1. Ba3CaMo2O9 in #5: r2SCAN+U elastic modulus c11 217 GPa, elastic modulus c12 68.2 GPa, elastic modulus c13 70.6 GPa, elastic modulus c22 215 GPa, elastic modulus c23 75.7 GPa, elastic modulus c33 201 GPa
2. Ni2TaTe2 in #62: r2SCAN+rVV10 elastic modulus c44 11.1 GPa, elastic modulus c55 15.8 GPa, elastic modulus c66 60.6 GPa
3. Mn3NiP2 in #26: r2SCAN elastic modulus c11 170 GPa, elastic modulus c12 61.9 GPa, elastic modulus c13 46.8 GPa, elastic modulus c22 220 GPa, elastic modulus c23 50.6 GPa, elastic modulus c33 184 GPa
4. O6TaTi2 in #12: r2SCAN+U elastic modulus c46 8.5 GPa
5. Ba3CaTe2O9 in P-3m1: r2SCAN elastic modulus c11 204 GPa, elastic modulus c12 72.7 GPa, elastic modulus c13 74.1 GPa, elastic modulus c33 193 GPa, elastic modulus c44 73.9 GPa, elastic modulus c14 -8.9 GPa
6. Ga3Rh4Sc in #166: r2SCAN elastic modulus c11 304 GPa, elastic modulus c12 145 GPa, elastic modulus c13 132 GPa, elastic modulus c33 329 GPa, elastic modulus c44 76.2 GPa, elastic modulus c14 -3.6 GPa
7. Ca2O6PtSc in #14: r2SCAN elastic modulus c46 -0.9 GPa
8. silver dichromate (Ag2Cr2O7) in #2: r2SCAN elastic modulus c11 56.4 GPa, elastic modulus c12 38.5 GPa, elastic modulus c13 41.4 GPa, elastic modulus c22 71.3 GPa, elastic modulus c23 43.5 GPa, elastic modulus c33 83.8 GPa
9. indium(III) telluride (In2Te3) in #44: r2SCAN+rVV10 elastic modulus c11 55.7 GPa, elastic modulus c12 7.1 GPa, elastic modulus c13 17.3 GPa, elastic modulus c22 50.2 GPa, elastic modulus c23 18.3 GPa, elastic modulus c33 33.8 GPa
10. AgO6RuSr2 in #146: r2SCAN elastic modulus c11 167 GPa, elastic modulus c12 105 GPa, elastic modulus c13 64.5 GPa, elastic modulus c33 134 GPa, elastic modulus c44 26.6 GPa, elastic modulus c14 4.7 GPa
11. magnesium thioaluminate (MgAl2S4) in #82: r2SCAN elastic modulus c11 64.4 GPa, elastic modulus c12 29.1 GPa, elastic modulus c13 38.1 GPa, elastic modulus c33 61.8 GPa, elastic modulus c44 37.3 GPa, elastic modulus c66 31.3 GPa
12. CuLa2O6Pt in #11: r2SCAN elastic modulus c44 58.6 GPa, elastic modulus c55 37.4 GPa, elastic modulus c66 59.0 GPa, elastic modulus c15 11.0 GPa, elastic modulus c25 3.5 GPa, elastic modulus c35 4.6 GPa